DFT results

| formula | symmetry | case | theory | remark | result |
|---|---|---|---|---|---|
| MgCoBO4 | Pnma | Si on B's site, in the growth that favours it most | r2SCAN with HSE06 band edges | - | formation energy at the VBM for charge state +1 -1.17 eV; formation energy at the VBM for charge state 0 2.01 eV |
| AgFe2I2Br6 | P-1 | - | r2SCAN+U+rVV10 | - | [10−1]-direction electron mass 0.12 m0 |
| CuInSiS4 | I-4 | In on Si's site | r2SCAN with HSE06 band edges | further charges may be stable | (0/−1) CTL above the VBM 0.63 eV; (0/−1) CTL below the CBM 2.09 eV |
| thallium pentaphosphide (TlP5) | Pmc2_1 | - | r²SCAN | - | formation energy per atom -0.06 eV per atom |
| xenotime yttrium orthophosphate | - | Zr_Y | r2SCAN with HSE06 band edges | - | (+1/0) CTL above the VBM 5.18 eV; (+1/0) CTL below the CBM 2.64 eV; (0/−1) CTL above the VBM 7.64 eV |
| Ga2 In2 Y3 | C2/m | - | r²SCAN | - | ρλ along the worst axis 26.9 ×10⁻¹⁶ Ω m²; current spin polarization 11 % |
| eta2-AlCu | - | Sn_Cu (site 3 of 3), 1 in 15 | r²SCAN | - | lattice constant a 12.18 Å; b 4.096 Å; lattice constant c 6.994 Å; average distance from the dopant site to its 11 nearest neighbors 2.768 Å; relative variation of the volume per atom 4.129 % |
| C10H8N4I4 | P-1 | - | r2SCAN+rVV10 | - | E_above_hull 314 meV/atom; atomisation energy per atom 4.57 eV per atom; volumetric mass density 2.98 g/cc; formation energy with SOC 0.078 eV per atom |